First-principles data

## monoclinic zirconia, mobile electrons
PBEsol on HSE06 bands results
charge-carrier drift mobility μ at a temperature of 300 K: 19 cm2/V·s
weighted mobility (T = 300 K): 76 cm2/V·s
diffusion coefficient D at room temperature: 0.49 cm²/s
momentum scattering time (300 K): 18 fs
acoustic phonon contribution to resistivity (to the nearest 5%): 10
conductivity effective mass m*c at room temperature: 1.7 m₀